Computed values

scheelite gadolinium niobate (101) (terminated by GdO over O) was studied in r2SCAN meta-GGA, where its magnetic moment within the atomic spheres of the uppermost Gd atoms equals 6.80 Bohr magnetons.

Within r2SCAN+U, the (331) surface of Cs2CoF6 [Fm-3m] (ending in 2 F over Cs) is found to have a magnetic moment within the atomic spheres of the uppermost Co atoms of 0.91 Bohr magnetons.

K2NaNiF6 (110) [I4/mmm, tetragonal] (terminated by half a layer of K over F) was studied in r2SCAN+U, where its magnetic moment within the atomic spheres of the uppermost Ni atoms equals 0.91 Bohr magnetons.

The (010) surface of EuAuIn4 [Cmcm] (ending in half a plane of In over In) was studied in r2SCAN meta-GGA, where its magnetic moment within the atomic spheres of the uppermost Eu atoms equals 6.95 Bohr magnetons.

Within r2SCAN meta-GGA, GdNi3 (0001) [R-3m, rhombohedral] (terminated by half a layer of Ni over Gd) is found to have a magnetic moment within the atomic spheres of the uppermost Gd atoms of 7.17 Bohr magnetons and a magnetic moment within the atomic spheres of the uppermost Ni atoms of 0.35 Bohr magnetons.

ThCr2Ge2 (103) [I4/mmm, tetragonal] (terminated by Cr over Ge) was studied in r2SCAN meta-GGA, where its magnetic moment within the atomic spheres of the uppermost Cr atoms equals 3.48 Bohr magnetons.

Within r2SCAN meta-GGA, Ba3BiRuIrO9 (010) [Cc, monoclinic] (terminated by half a layer of Ba2Bi2O2 over 4 O) is found to have a magnetic moment within the atomic spheres of the uppermost Ru atoms of 1.36 Bohr magnetons.

Ba4IrO6 (02-21) [R-3c, rhombohedral] (terminated by half a layer of Ba2Ir over O) was studied in r2SCAN meta-GGA, where its magnetic moment within the atomic spheres of the uppermost Ir atoms equals 0.00 Bohr magnetons.